Calculated properties

crystal	space group	functional	remark	result
SrWON2	Pna21	rev-vdW-DF2	-	total magnetic moment per formula unit 0.00 μB
IrYB	P6<sub>3</sub>mc, #186	r²SCAN	-	total spin moment per formula unit 0.00 μB
CrAsTe	Pca2<sub>1</sub>, #29	r²SCAN	-	net moment 3.0 μB/formula unit
C10H13CuN3O7	P-1	r²SCAN+rVV10	-	net magnetic moment 1.00 μB per formula unit
NbTiO<sub>4</sub>	I-4m2, #119	GGA-PBEsol	-	magnetic moment 0.55 μB/formula unit
Pt<sub>4</sub>FeMn<sub>3</sub>	P4/mmm, #123	rVV10	not the ground state	net moment per formula unit 16.28 μB
ThLaI<sub>6</sub>	Pm, #6	r²SCAN+rVV10	-	magnetic moment per formula unit 0.05 μB
ScNiSi	F-43m	GGA-PBE	-	total spin moment 0.00 μB per formula unit